Calculated properties

Task: estimate the r2SCAN result for thorium(IV) oxide [Fm-3m].
Answer: formation enthalpy -4.19 eV per atom
When it is measured, the formation enthalpy is -291.6 kcal/mol (298 K).

Q: What does r2SCAN give for rhombohedral YOF [R-3m]?
A: The net spin moment is 0.00 μB per atom.

Task: estimate the PBEsol result for Sr2CoPdAs2 [P-6m2].
Answer: highest magnetic moment on any atom 1.08 μ_B, μ_0M_s 0.00 T, absolute value of the spin polarization at EF 0.00 % and energy change from FM to the most stable non-FM ordering -4 meV per magnetic atom

Task: estimate the HSE06 result for a F atom occupying a S lattice site (F_S) in InRb6P3S14 [C2/c] (site 8f at 0.07 0.05 0.35).
Answer: transition level (+/-) above Ev 2.05 eV and transition level (+/-) below Ec 1.01 eV

Task: estimate the r2SCAN result for Ga4Pd2Mg3 [C2/m].
Answer: resistivity × MFP, worst axis 16.0 ×10⁻¹⁶ Ω m²

Q: What does r2SCAN give for IrRh5Mg6 [Immm]?
A: The imaginary part of the interband dielectric function at 0.5 eV is 42, the imaginary part of the interband dielectric function at 0.75 eV is 20, the imaginary part of the interband dielectric function at 1 eV is 10, the imaginary part of the interband dielectric function at 1.25 eV is 7.6, the imaginary part of the interband dielectric function at 1.5 eV is 7.9 and the imaginary part of the interband dielectric function at 2 eV is 9.0.

Task: estimate the r2SCAN result for the random-alloy phase of Mg0.625Zn0.375SiP2 [I-42d].
Answer: formation enthalpy -0.47 eV per atom

Task: estimate the r2SCAN + SOC result for n-type carriers in AlZnSbTe [R3m].
Answer: maximum power factor per unit relaxation time (PF/τ) at 300 K 24 ×10¹⁰ W/(m K² s), maximum power factor per unit relaxation time (PF/τ) at 600 K 86 ×10¹⁰ W/(m K² s) and maximum power factor per unit relaxation time (PF/τ) at 900 K 160 ×10¹⁰ W/(m K² s)

Task: estimate the r2SCAN+U result for Cu2KF5 [Imma].
Answer: EFG Vzz (K) 1.88 ×10²¹ V/m², K-site field-gradient asymmetry parameter 0.90, magnitude of e²qQ/h at the K site 2.74 MHz and highest ν_NQR(K) 1.54 MHz

Task: estimate the PBEsol result for BaZnGe2O6 [R-3] (remark: without LO-TO splitting).
Answer: highest Γ-point phonon frequency 627 1/cm

Task: estimate the r2SCAN result for the (100) surface of K4In4Ge19 [P-43n].
Answer: E_surf 0.69 J m⁻²

Q: What does r2SCAN give for Al3YGe3 [R-3]?
A: The occupation n_4p per Ge atom is 3.2 and the centre of gravity of the occupied Ge 4p states with respect to the Fermi energy is -3.01 eV.

Task: estimate the HSE06 result for GaZnIrTi [F-43m].
Answer: calculated energy band gap 0.69 eV

Q: What does HSE06 give for a Mg atom occupying a Cu lattice site adjacent to the Cu vacancy (Mg_Cu–V_Cu) in cuprite (red copper oxide) (remark: the host may rearrange around v_Cu(0))?
A: The Eb (EF at the VBM, > 0 is attractive) is 1.95 eV and the Eb (neutral pair from neutral constituents, > 0 is attractive) is 3.52 eV.

Task: estimate the r2SCAN+U+rVV10 result for tavorite LVPF.
Answer: bulk modulus K 92 GPa

Q: What does r2SCAN give for PtTi3O [I4/mcm]?
A: The 11 component of the elastic stiffness tensor in Voigt notation is 286 GPa, the 13 component of the elastic stiffness tensor in Voigt notation is 158 GPa, the 33 component of the elastic stiffness tensor in Voigt notation is 226 GPa and the 66 component of the elastic stiffness tensor in Voigt notation is 99.5 GPa.

Q: What does HSE06 give for a K4(H6TeO6)(P4O12)·2H2O(001) slab [C2/c] (outermost layer 2 H, subsurface HO2 (out of KH2O3), O and Te, from the bulk band edges)?
A: The surface ionisation energy is 7.74 eV.

Q: What does r2SCAN give for Pd9Ti2Hf [P4/mmm]?
A: The m(Ti) is 0.11 μ_B.

Task: estimate the PBEsol result for RuTa5 [C2/m].
Answer: density of electronic states g(E) within roughly 0.2 eV on either side of the Fermi level 0.673 states/eV per atom

Q: What does isotropic Eliashberg theory in r2SCAN give for Be2V4C5 [P-3m1]?
A: The r2SCAN-based critical temperature within the isotropic Migdal–Eliashberg formalism is 4.1 K.

Q: What does r2SCAN shifted to the HSE06 gap give for Mo3CuNa4O12 [P-1]?
A: The index of refraction at 44° to the b-axis for a wavelength of 589 nm is 1.83, the index of refraction at 589 nm along a principal axis tilted 44° from a is 1.86 and the index of refraction at 53° to the b-axis for a wavelength of 589 nm is 1.87.

Task: estimate the r2SCAN with HSE06 band edges result for a Li atom occupying a Sr lattice site (Li_Sr) in Sr2NO6H3 [P-62m] (in equilibrium with the phases into which the crystal would decompose) (remark: further charges may be stable).
Answer: formation energy with the Fermi level at midgap 2.01 eV

Task: estimate the r2SCAN+rVV10 result for ordered Hf0.5Zr0.5Bi2 [I422].
Answer: formation enthalpy -0.30 eV per atom

Task: estimate the r2SCAN result for Na3RuH7 [P42/mnm].
Answer: bulk modulus K 31 GPa

Q: What does r2SCAN+U give for Ba2VB2O6 [C2/m]?
A: The formation enthalpy is -2.92 eV per atom.

Task: estimate the r2SCAN+rVV10 result for ordered Mg0.75Cd0.25Te [P-4m2].
Answer: maximum directional lattice thermal conductivity at 300 K from the Boltzmann transport equation with r2SCAN 6.60 W/m·K and ΔκL/κL from natural to isotopically pure composition (r2SCAN+vdW, 300 K) 2.5 %

Q: What does r2SCAN give for GaO [Imm2] (remark: signs depend on the cell's orientation)?
A: The electronic contribution to the Pockels coefficient r33 is -0.17 pm/V, the electronic contribution to the Pockels coefficient r51 is 0.84 pm/V, the electronic contribution to the Pockels coefficient r13 is 0.73 pm/V, the electronic contribution to the Pockels coefficient r23 is 0.44 pm/V and the electronic contribution to the Pockels coefficient r42 is 0.56 pm/V.

Task: estimate the HSE06 result for a Ge atom occupying an In lattice site (Ge_In) in InIrZrMg [F-43m].
Answer: donor level (+/0) above Ev 1.09 eV and donor level (+/0) below Ec 0.01 eV

Q: What does r2SCAN give for SnSrGe [P3m1]?
A: The average Bader volume of Sr is 21.1 Å^3, the average Bader volume of Sn is 35.4 Å^3 and the average Bader volume of Ge is 31.4 Å^3.

Task: estimate the r2SCAN+rVV10 result for Ca8SnBi5 [I-4].
Answer: d ln μ/d ln V of the magnetic moment μ 1.44 and bulk modulus −V(∂P/∂V) 37.1 GPa

Task: estimate the r2SCAN+U+rVV10 result for MnTlLiBr6 [P312].
Answer: hull distance 51 meV atom⁻¹, calculated density 5.16 g cm⁻³ and heat of formation with spin-orbit effects included -1.000 eV per atom

Task: estimate the r2SCAN result for the (11-20) surface of RbBiF6 [R-3] (15.7 Å film).
Answer: mean nearest-neighbour distance 2.118 Å, film thickness measured between the outermost atomic centers 14.68 Å and shortest interatomic distance d_min 1.992 Å